Calculated properties

## MnCrS4 (space group C2/m)
r2SCAN+rVV10 results
wavelength (dip in reflectance): 540 nm
reflectance (dip in reflectance): 34 %

## Hf4VSn (space group C2/c)
r2SCAN meta-GGA results
net spin moment (with spin-orbit coupling): 0.20 μB per formula unit

## amorphous antimony-selenium-sulfur (34 at.% Sb, 37 at.% Se and 29 at.% S)
r2SCAN+rVV10 results
remark: a learned potential made the glass
harmonic heat capacity (500 K): 0.306 J/(g K)
harmonic heat capacity (600 K): 0.308 J/(g K)

## Cu2CdSiSe3S (space group Cm), holes
r2SCAN + SOC results
remark: The undoped crystal's own electrons and holes change the coefficient by 10 μV/K or more up to 10¹⁸ per cm³ at 900 K, and the second set's often at heavier doping and lower temperature too. Those values hang on the gap, and on giving electrons and holes the same relaxation time. r2SCAN usually makes a gap too narrow. HSE06 gives these bands a gap of 1.64 eV
highest power factor over relaxation time (with a coefficient of at least 100 microvolt per K, 300 K): 20 ×10¹⁰ W/(m K² s)

## Fe$_{2}$CoNi (space group F-43m)
G0W0 from PBEsol results
lifetime of electrons at 2 eV by G0W0 from PBEsol: 2.8 fs
inelastic mean free path of electrons at 2 eV by G0W0 from PBEsol: 1.2 nm
inelastic mean free path of electrons at 5 eV by G0W0 from PBEsol: 1.1 nm
lifetime of holes at 2 eV by G0W0 from PBEsol: 2.3 fs
inelastic mean free path of holes at 2 eV by G0W0 from PBEsol: 0.5 nm
ratio of majority to minority electrons' paths at 2 eV by G0W0 from PBEsol: 21.9

## Co$_{2}$NiAl (space group P4/mmm)
r2SCAN+rVV10 results
remark: doubtful: the cell and its end members may not have kept one structure
energy of mixing from Ni3Al and Co3Al in the Pm-3m structure: 3.425 meV/atom

## yttrium fluoroselenide (space group P2$_{1}$/m), hole transport
r2SCAN + SOC results
Seebeck coefficient at 900 K (doping 1e+18 per cm³): 613 μV/K
Seebeck coefficient at 900 K (doping 1e+19 per cm³): 416 μV/K
Seebeck coefficient at 900 K (doping 1e+20 per cm³): 225 μV/K
Seebeck coefficient at 900 K (doping 1e+21 per cm³): 88 μV/K

## BaSrAs (space group R-3m)
vdW-DF-cx results
volume: 46.3 Å³/atom

## CuAlTe2 (space group I-42d), -2.4% biaxial strain in the (001) plane
PBEsol+D3 results
lowest optical phonon at the zone centre (negative if imaginary): 43.01 cm⁻¹

## Re$_{3}$As$_{7}$ (space group Im-3m), Cu at infinite dilution
r2SCAN meta-GGA results
remark: it replaces As; with a chemical potential of 0.0 eV for the replaced atom
heat of solution from its element: -1.20 eV

## Co$_{7}$Ni$_{3}$ (space group C2/m)
GGA-PBEsol results
volume: 10.4 Å³/atom

## RbLiUCl$_{6}$ (space group P-31c)
r2SCAN+U results
electron density of states mass: 17 m_e
effective density of conduction states at 300 K: 1.8e+21 per cm³
distance to the next conduction band of its spin: 0.00 eV
distance to the conduction bottom of the other spin: 0.92 eV
hole mass: 45 m_e
hole density of states mass: 16 m_e

## Eu$_{2}$B$_{5}$O$_{9}$(OH)·H$_{2}$O (space group P1)
r2SCAN meta-GGA results
other spins edge below the valence band top: 5.18 eV
other spins edge above the conduction band bottom: 0.18 eV

## Pt3Ni2Au (space group P4/mmm)
EAM (force field) results
lowest optical phonon at the zone centre (negative if imaginary): 52.21 cm⁻¹

## amorphous Ti52Ga48 oxide
r2SCAN+rVV10 results
remark: a learned potential made the glass; this method failed its lab check; its conductivities tend to be low
Allen-Feldman thermal conductivity (100 K): 0.492 W/(m K)
Allen-Feldman thermal conductivity (150 K): 0.698 W/(m K)
Allen-Feldman thermal conductivity (200 K): 0.845 W/(m K)
Allen-Feldman thermal conductivity (250 K): 0.950 W/(m K)
Allen-Feldman thermal conductivity (400 K): 1.12 W/(m K)
Allen-Feldman thermal conductivity (500 K): 1.18 W/(m K)

## SrAu$_{2}$In (space group R-3m)
r2SCAN meta-GGA results
resistivity times mean free path along worst axis: 22.3 ×10⁻¹⁶ Ω m²

## P6$_{3}$/mmc AuSn(10-11) on Pnma Pt$_{2}$Ge$_{3}$(100)
r2SCAN+rVV10 results
shortest distance across: 2.49 Å

## SrPdPtIn$_{5}$ (space group Imm2)
r2SCAN meta-GGA results
states at Fermi level with spin-orbit coupling: 0.28 per eV per atom

## cinnabar (mercuric sulfide), n-type carriers
r2SCAN + SOC results
highest power factor over relaxation time (300 K): 7.1 ×10¹⁰ W/(m K² s)
highest power factor over relaxation time (600 K): 23 ×10¹⁰ W/(m K² s)
highest power factor over relaxation time (900 K): 44 ×10¹⁰ W/(m K² s)

## ScTi$_{2}$VO$_{6}$ (space group P1)
r2SCAN+U results
net moment: 0.00 μB/atom

## W$_{6}$Fe$_{7}$ μ phase
r2SCAN meta-GGA results
volume: 13.2 Å³/atom

## Ba3Ga3NbSi2O14 (space group P321), at 600 K
r2SCAN meta-GGA results
median free path (heat carriers): 15 nm
median speed (heat carriers): 2.6 km/s
median lifetime (heat carriers): 5.7 ps

## PtZn$_{2}$In (space group P6$_{3}$/mmc)
r2SCAN meta-GGA results
plasma frequency: 6.30 eV
rms Fermi velocity: 10.9 ×10⁵ m/s
resistivity times mean free path: 13.8 ×10⁻¹⁶ Ω m²
lowest plasma frequency: 4.86 eV
highest plasma frequency: 6.91 eV
resistivity times mean free path along best axis: 11.8 ×10⁻¹⁶ Ω m²

## ZrWTc2 (space group Fm-3m)
r2SCAN+DMFT at 600 K with a fixed double counting, paramagnetic results
paramagnet's gap by DMFT: 0.0 eV
mass enhancement by DMFT: 1.05
instantaneous local moment by DMFT: 1.627 μB
lasting local moment by DMFT: 0.00 μB